DFT results

## Ce3CuSiS7 (P63, No. 173)
DFT (r2SCAN) results
shear modulus of elasticity: 35.9 GPa
Young's modulus E: 91.3 GPa
Poisson's ratio: 0.27
density: 4.61 g/cm³
modulus of hydrostatic compression: 66.4 GPa
universal anisotropy index (5G_V/GR + KV/KR − 6): 0.07
expt.: density 4.69 g/cm³ (hexagonal, single crystal, X-ray density from lattice parameters)

## MnNbZn4 (F-43m, No. 216)
vdW-DF results
net spin moment: 0.1 μB per atom

## Ni3Pt2 (P-1, No. 2)
DFT (r2SCAN) results
remark: metallic, and in good metals electrons carry most of the heat
B/G: 2.55
longitudinal sound velocity: 4.76 km/s
S-wave velocity VS: 2.42 km/s
Debye velocity: 2.71 km/s
Debye temperature: 345 K
minimum lattice thermal conductivity κ_min: 0.98 W/(m·K)

## Ta3NbW2C3 (P3m1), P3m1 order with 12% unlike pairs
mBEEF results
remark: doubtful: it includes the strain energy of another functional's geometry
energy difference ΔE with respect to the P3m1 arrangement having 0% dissimilar-atom pairs: -7.977 meV atom⁻¹